Computed values

r2SCAN+rVV10 gives Bi5Se5S2 (C2/m, #12) a colour CIELAB (L*) of 76, a colour CIELAB (a*) of -2, a colour CIELAB (b*) of -6 and a colour CIELAB (C*) of 6.
r2SCAN + spin-orbit coupling predicts that hole carriers in wurtzite-derived beta-CuGaO2 (remark: The undoped crystal's own electrons and holes change the coefficient by 10 μV/K or more up to 10²⁰ per cm³ at 600 K and up to 10²¹ at 900 K, and the second set's often at heavier doping and lower temperature too. Those values, of which some even have their sign reversed, hang on the gap, and on giving electrons and holes the same relaxation time. r2SCAN usually makes a gap too narrow. HSE06 gives these bands a gap of 1.53 eV; The holes are so heavy that they may hop rather than move in bands, which the calculation assumes) has a highest power factor over relaxation time (300 K) of 7.0 ×10¹⁰ W/(m K² s), a highest power factor over relaxation time (600 K) of 7.9 ×10¹⁰ W/(m K² s) and a highest power factor over relaxation time (900 K) of 5.8 ×10¹⁰ W/(m K² s).
r2SCAN+rVV10 gives Rb5Au3O2 (Pbam, #55) (300 K) a median free path (heat carriers) of 4.5 nm, a median speed (heat carriers) of 1.1 km/s and a median lifetime (heat carriers) of 4.6 ps.
DFT-r2SCAN gives Th2NbB6C3 (P6/mmm, #191) a nearest neighbours (B–C) of 1.52 Å, a nearest neighbours (Nb–B) of 2.50 Å and a nearest neighbours (Th–C) of 2.59 Å.